[r²SCAN shifted to the HSE06 gap] Ag2CuF8Pb (space group P-1): computed onset above band gap = 0.05 eV, onset of direct absorption at 10 per μm = 1.98 eV, efficiency of an ideal solar cell 0.5 μm thick by direct absorption = 22.8 %
[r²SCAN shifted to the HSE06 gap] CaF6Rh (space group R-3): computed onset above band gap = 0.13 eV, onset of direct absorption at 10 per μm = 2.38 eV, direct absorption at 589 nm = 0.00 per μm, efficiency of an ideal solar cell 0.5 μm thick by direct absorption = 5.3 %
[r²SCAN+rVV10 shifted to the HSE06 gap] Tl2DyBiSe4 (space group P2/m) (remark: 4f levels left out): computed onset above band gap = 0.85 eV, onset of direct absorption at 10 per μm = 2.34 eV, direct absorption at 589 nm = 6.6 per μm, efficiency of an ideal solar cell 0.5 μm thick by direct absorption = 12.0 %
[r²SCAN shifted to the HSE06 gap] Ca2Ge2InLi (space group Pnma): computed onset above band gap = 0.43 eV, onset of direct absorption at 10 per μm = 1.46 eV, direct absorption at 589 nm = 48 per μm, efficiency of an ideal solar cell 0.5 μm thick by direct absorption = 4.7 %
[r²SCAN+rVV10 shifted to the HSE06 gap] Cu3FrK2P2 (space group R-3m): computed onset above band gap = 0.05 eV, onset of direct absorption at 10 per μm = 2.44 eV, direct absorption at 589 nm = 3.0 per μm, efficiency of an ideal solar cell 0.5 μm thick by direct absorption = 22.6 %
[r²SCAN shifted to the HSE06 gap] ordered K0.5Na0.5ZnP (space group P-3m1): computed onset above band gap = 0.05 eV, onset of direct absorption at 10 per μm = 2.74 eV, direct absorption at 589 nm = 2.4 per μm, efficiency of an ideal solar cell 0.5 μm thick by direct absorption = 24.2 %
[r²SCAN shifted to the HSE06 gap] CeHS (space group P63/mmc): computed onset above band gap = 0.01 eV, onset of direct absorption at 10 per μm = 2.48 eV, direct absorption at 589 nm = 1.7 per μm, efficiency of an ideal solar cell 0.5 μm thick by direct absorption = 19.9 %
[r²SCAN shifted to the HSE06 gap] N2NbY (space group P63/mmc): computed onset above band gap = 0.43 eV, onset of direct absorption at 10 per μm = 1.70 eV, direct absorption at 589 nm = 47 per μm, efficiency of an ideal solar cell 0.5 μm thick by direct absorption = 5.5 %
[r²SCAN shifted to the HSE06 gap] SrSn3O4 (space group P-62c): computed onset above band gap = 0.11 eV, onset of direct absorption at 10 per μm = 3.36 eV, direct absorption at 589 nm = 0.00 per μm, efficiency of an ideal solar cell 0.5 μm thick by direct absorption = 13.4 %
[r²SCAN+U shifted to the HSE06 gap] F7O5V4 (space group P1): computed onset above band gap = 0.10 eV, onset of direct absorption at 10 per μm = 3.13 eV, direct absorption at 589 nm = 0.00 per μm, efficiency of an ideal solar cell 0.5 μm thick by direct absorption = 7.1 %
[r²SCAN shifted to the HSE06 gap] O8P2RuTl (space group R-3): computed onset above band gap = 0.05 eV, direct absorption at 589 nm = 17 per μm, efficiency of an ideal solar cell 0.5 μm thick by direct absorption = 32.0 %
[r²SCAN+rVV10 shifted to the HSE06 gap] K2La2PaS6 (space group C2/m): computed onset above band gap = 0.03 eV, onset of direct absorption at 10 per μm = 2.14 eV, direct absorption at 589 nm = 5.5 per μm, efficiency of an ideal solar cell 0.5 μm thick by direct absorption = 18.0 %
[r²SCAN+rVV10 shifted to the HSE06 gap] AlGeNaSe3 (space group P21/m): computed onset above band gap = 0.24 eV, onset of direct absorption at 10 per μm = 2.45 eV, direct absorption at 589 nm = 2.7 per μm, efficiency of an ideal solar cell 0.5 μm thick by direct absorption = 21.9 %
[r²SCAN+U+rVV10 shifted to the HSE06 gap] FeIrBr6 (space group P-31c): computed onset above band gap = 0.03 eV, onset of direct absorption at 10 per μm = 1.96 eV, direct absorption at 589 nm = 15 per μm, efficiency of an ideal solar cell 0.5 μm thick by direct absorption = 23.0 %
[r²SCAN+rVV10 shifted to the HSE06 gap] Br10NiSc6 (space group P-1): computed onset above band gap = 0.10 eV, onset of direct absorption at 10 per μm = 1.37 eV, direct absorption at 589 nm = 5.3 per μm, efficiency of an ideal solar cell 0.5 μm thick by direct absorption = 29.5 %
[r²SCAN+rVV10 shifted to the HSE06 gap] Li2MgCdBi2 (space group P-4m2): computed onset above band gap = 0.15 eV, onset of direct absorption at 10 per μm = 1.70 eV, direct absorption at 589 nm = 36 per μm, efficiency of an ideal solar cell 0.5 μm thick by direct absorption = 6.9 %
[r²SCAN shifted to the HSE06 gap with spin–orbit coupling] Bi3IrS6 (space group P21/m): computed onset above band gap = 0.13 eV, onset of direct absorption at 10 per μm = 1.67 eV, direct absorption at 589 nm = 13 per μm, efficiency of an ideal solar cell 0.5 μm thick by direct absorption = 28.5 %
[r²SCAN shifted to the HSE06 gap] N2STe2Y4 (space group C2/m): computed onset above band gap = 0.09 eV, onset of direct absorption at 10 per μm = 3.02 eV, direct absorption at 589 nm = 4.6 per μm, efficiency of an ideal solar cell 0.5 μm thick by direct absorption = 28.6 %
[r²SCAN shifted to the HSE06 gap] Ag2GeS4Sr (space group I222): computed onset above band gap = 1.38 eV, onset of direct absorption at 10 per μm = 3.44 eV, direct absorption at 589 nm = 0.18 per μm, efficiency of an ideal solar cell 0.5 μm thick by direct absorption = 6.7 %
[r²SCAN+rVV10 shifted to the HSE06 gap] BiCs2Rb4Sb (space group P-6m2): computed onset above band gap = 0.21 eV, onset of direct absorption at 10 per μm = 1.58 eV, direct absorption at 589 nm = 21 per μm, efficiency of an ideal solar cell 0.5 μm thick by direct absorption = 7.5 %
[r²SCAN+U shifted to the HSE06 gap] FeIrO6Zn (space group P-31c): computed onset above band gap = 0.21 eV, onset of direct absorption at 10 per μm = 1.51 eV, direct absorption at 589 nm = 47 per μm, efficiency of an ideal solar cell 0.5 μm thick by direct absorption = 26.5 %
[r²SCAN shifted to the HSE06 gap] Tl6PoO6 (space group R-3): computed onset above band gap = 0.10 eV, onset of direct absorption at 10 per μm = 2.63 eV, direct absorption at 589 nm = 0.00 per μm, efficiency of an ideal solar cell 0.5 μm thick by direct absorption = 17.4 %
[r²SCAN shifted to the HSE06 gap] CrKMnSe3 (space group P21/m): computed onset above band gap = 0.28 eV, onset of direct absorption at 10 per μm = 2.49 eV, direct absorption at 589 nm = 0.27 per μm, efficiency of an ideal solar cell 0.5 μm thick by direct absorption = 17.8 %
[r²SCAN+rVV10 shifted to the HSE06 gap] Cl5Cs2FNb (space group I4mm): computed onset above band gap = 1.05 eV, onset of direct absorption at 10 per μm = 3.15 eV, direct absorption at 589 nm = 0.00 per μm, efficiency of an ideal solar cell 0.5 μm thick by direct absorption = 1.8 %
[r²SCAN+rVV10 shifted to the HSE06 gap] AgSbSBr2 (space group Cmcm): computed onset above band gap = 0.45 eV, onset of direct absorption at 10 per μm = 2.67 eV, direct absorption at 589 nm = 2.1 per μm, efficiency of an ideal solar cell 0.5 μm thick by direct absorption = 22.1 %
[r²SCAN+U shifted to the HSE06 gap] barium cobaltite (space group C2): computed onset above band gap = 0.29 eV, onset of direct absorption at 10 per μm = 2.44 eV, direct absorption at 589 nm = 0.00 per μm, efficiency of an ideal solar cell 0.5 μm thick by direct absorption = 14.0 %
[r²SCAN+rVV10 shifted to the HSE06 gap] GeSr4Te5 (space group I4): computed onset above band gap = 0.40 eV, onset of direct absorption at 10 per μm = 2.97 eV, direct absorption at 589 nm = 0.00 per μm, efficiency of an ideal solar cell 0.5 μm thick by direct absorption = 5.1 %
[r²SCAN+rVV10 shifted to the HSE06 gap] Cl7INb3 (space group P3m1): computed onset above band gap = 0.22 eV, onset of direct absorption at 10 per μm = 1.30 eV, direct absorption at 589 nm = 12 per μm, efficiency of an ideal solar cell 0.5 μm thick by direct absorption = 21.5 %
[r²SCAN shifted to the HSE06 gap] BiO6PuSr2 (space group C2/m): computed onset above band gap = 0.52 eV, onset of direct absorption at 10 per μm = 3.12 eV, direct absorption at 589 nm = 0.00 per μm, efficiency of an ideal solar cell 0.5 μm thick by direct absorption = 7.9 %
[r²SCAN+rVV10 shifted to the HSE06 gap] Ba4Bi2O (space group P21/m): computed onset above band gap = 0.15 eV, onset of direct absorption at 10 per μm = 1.74 eV, direct absorption at 589 nm = 26 per μm, efficiency of an ideal solar cell 0.5 μm thick by direct absorption = 28.8 %
[r²SCAN+rVV10 shifted to the HSE06 gap] Br4Cl2PtTl2 (space group C2/m): computed onset above band gap = 0.52 eV, onset of direct absorption at 10 per μm = 3.08 eV, direct absorption at 589 nm = 0.00 per μm, efficiency of an ideal solar cell 0.5 μm thick by direct absorption = 10.2 %
[r²SCAN shifted to the HSE06 gap with spin–orbit coupling] RbAgPb2Br6 (space group R3): computed onset above band gap = 0.07 eV, onset of direct absorption at 10 per μm = 2.92 eV, direct absorption at 589 nm = 0.00 per μm, efficiency of an ideal solar cell 0.5 μm thick by direct absorption = 13.1 %